1. non-crystalline Al₂HfO₅, V_O defect, arithmetic mean over sites: HSE (remark: this method failed its lab check; a learned potential made the glass) effective correlation energy U for charge state +1 -0.19 eV, effective correlation energy U for charge state 0 1.07 eV
2. amorphous La2Si2O7, Re on Si's site, mean over sites: HSE (remark: this method failed its lab check; a learned potential made the glass) effective correlation energy U for charge state +2 0.99 eV, effective correlation energy U for charge state +1 0.60 eV, effective correlation energy U for charge state 0 0.77 eV
3. non-crystalline La₂O₃, Ru_La defect, arithmetic mean over sites: HSE (remark: this method failed its lab check; a learned potential made the glass) effective correlation energy U for charge state +2 1.41 eV, effective correlation energy U for charge state +1 0.35 eV, effective correlation energy U for charge state 0 0.59 eV
4. amorphous Ta2O5, Bi on Ta's site, mean over sites: HSE (remark: this method failed its lab check; a learned potential made the glass; only 1 of 6 sites gave a value) effective correlation energy U for charge state -1 -0.98 eV, effective correlation energy U for charge state -2 3.81 eV